Calculated properties

| Formula | Symmetry | Theory | Result |
|---|---|---|---|
| rhombohedral Sb₂Se₃ | R3̄m, no. 166 | DFT-LDA | cell volume V (hexagonal axes) 379.1 Å³; number of formula units Z 3 |
| CdAgLaP₂ | P3m1, no. 156 | HSE06 hybrid DFT | volume of the unit cell 112.5 Å³; number of formula units Z 1 |
| Ir₂MoTi₃ | P3̄m1, no. 164 | DFT (PBEsol) | unit cell volume 175.7 Å³; number of atoms in the cell 12; volume per atom 14.64 Å³ |
| OsAgCl₂F₆ | Cmmm, no. 65 | r²SCAN+rVV10 | volume of the unit cell (20 atoms) 381.4 Å³ |
| Ta₂Sr₂Rb₃Cs₂O₈F₃ | C2, no. 5 | r2SCAN meta-GGA | cell volume V (40 atoms) 969.6 Å³; volume per atom 24.24 Å³ |
| FeSb | Cmcm, no. 63 | PW91 | unit cell volume (Z = 4) 147.1 Å³; volume per atom 18.39 Å³ |
| Hf₃SSe₃Te₂ | P3m1, no. 156 | r²SCAN+D3(BJ) | unit cell volume 238.7 Å³; number of formula units Z 1 |
| MgCdRh8Zn4Sn2 | I4/mmm | DFT (PBEsol) | conventional cell volume 462.3 Å³; number of atoms in the cell 32 |
| Mo₃W₂ | R3̄m, no. 166 | HSE06 hybrid DFT | volume of the conventional unit cell (hexagonal axes) 233.7 Å³; number of atoms in the cell 15 |
| AlCaSiH | P3m1, no. 156 | r²SCANh | cell volume V (Z = 1) 69.72 Å³ |
| Mo₃S₅Se | P3m1, no. 156 | r²SCAN+D3(BJ)-ATM | unit-cell volume 166.6 Å³; number of formula units Z 1 |
| Fe₂Y₃S₈ | R3̄m, no. 166 | r2SCAN meta-GGA | cell volume V (hexagonal axes, Z = 3) 935.6 Å³ |